Computed values

| compound | symmetry | method | result |
|---|---|---|---|
| ordered Ba1.5Sr0.5GaSbO6 | P6_3mc | r²SCAN | unit-cell volume (40 atoms) 528.4 Å³; volume per atom 13.21 Å³ |
| SrCdS2O8 | R-3 | GGA-PBEsol | unit-cell volume (hexagonal axes, Z = 3) 448.9 Å³ |
| tin hafnium oxide (SnHfO3) | P2_1/m | r²SCAN | unit-cell volume (Z = 2) 143.0 Å³; volume per atom 14.30 Å³ |
| Co-Ir compound CoIr | R-3m | r²SCAN | unit-cell volume (hexagonal axes) 153.8 Å³; number of formula units Z 6 |
| Co2FeAl | P4/mmm | r²SCAN | unit-cell volume (Z = 1) 45.64 Å³ |
| La-Y-Ga-Zn compound LaYGaZn | F-43m | PBEsol+SOC | unit-cell volume (16 atoms) 380.2 Å³; volume per atom 23.76 Å³ |
| LuBiTe3 | R3m | rev-vdW-DF2 | unit-cell volume (hexagonal axes) 503.4 Å³; number of atoms in the cell 15 |
| Ba-Mg-Sn compound Ba2MgSn6 | P-3m1 | PET-MAD-S 1.6 (machine-learned potential) | unit-cell volume 272.3 Å³; number of formula units Z 1 |
| Pt-Au compound Pt3Au | C2/c | PET-OMAD-S (machine-learned potential) | unit-cell volume 247.4 Å³; number of formula units Z 4 |
| C15 MgCu2 | - | vdW-DF | unit-cell volume (Z = 8) 363.5 Å³ |
| EuIrSi | Pnma | r²SCAN | unit-cell volume (Z = 4) 223.1 Å³ |
| Ho3ONSe2 | C2/m | r²SCAN | unit-cell volume 568.4 Å³; number of formula units Z 4; volume per atom 20.30 Å³ |